Computed values

Q: What does DFT-HSE06 give for Ce on Zr's site in amorphous Zr2Al2O7 (remark: this method failed its lab check; a learned potential made the glass)?
A: The standard deviation over sites of the transition level above valence band (0/-1) is 0.29 eV.

Task: estimate the DFT-HSE06 result for Sr incorporated on the Zr site in a-O66.67Zr33.33 (remark: this method failed its lab check; a learned potential made the glass; the carrier often lies away from the defect).
Answer: standard deviation over sites of the transition level above valence band (-1/-2) 0.16 eV